Task: estimate the DFT (r2SCAN) result for RhNiSe4 in P2_1/c.
Answer: total magnetic moment 0.00 μB/formula unit

Q: What does r²SCAN+rVV10 give for C15H16N5O3 in P-1?
A: The total magnetic moment per formula unit is 0.00 μB.

Q: What does r²SCAN+rVV10 give for LaNiZn in P-62m?
A: The magnetic moment per formula unit is 0.00 μB.

Task: estimate the r²SCAN+rVV10 result for AgGdCaS3 in C2/c.
Answer: total magnetic moment 0.00 μB/formula unit

Q: What does DFT-PBE give for Mg2ZrVS6 in R3 (remark: another spin order may be lower)?
A: The magnetic moment is 1.0 μB/formula unit.

Q: What does r²SCAN0 give for O'3-sodium nickelate (remark: in its own antiferromagnetic order)?
A: The total spin moment is 0.00 μB/formula unit.

Q: What does DFT (r2SCAN) give for Pd2RbF5 in Imma?
A: The total spin moment per formula unit is 0.00 μB.

Task: estimate the LDA+U result for TiWZr2O8 in Pm.
Answer: net moment per formula unit 0.00 μB

Task: estimate the DFT (r2SCAN) result for RuBiSr2O6 in C2/m.
Answer: magnetic moment per formula unit 0.00 μB

Q: What does DFT (r2SCAN) give for nonacobalt octasulfide in Fm-3m (remark: the magnetic order is undecided)?
A: The net moment is 0.00 μB/formula unit.

Q: What does hybrid DFT (HSE06) give for Ga4TeS3 in P63/mmc?
A: The magnetic moment is 0.00 μB/formula unit.

Q: What does DFT (r2SCAN) give for Hf3B4O12 in I432?
A: The total magnetic moment is 0.00 μB/formula unit.

Q: What does rev-vdW-DF2 give for H12CuGeN2O6 in P-1 (remark: another spin order may be lower)?
A: The total spin moment is 1.00 μB per formula unit.

Q: What does DFT (r2SCAN) give for CoGeTe in Pc?
A: The net magnetisation per formula unit is 0.00 Bohr magnetons.

Task: estimate the r²SCAN+U result for MoY2O5 in Pnma.
Answer: magnetic moment 2.0 μB/formula unit

Task: estimate the DFT (r2SCAN) result for alpha-molybdenum diboride.
Answer: magnetic moment 0.00 μB per formula unit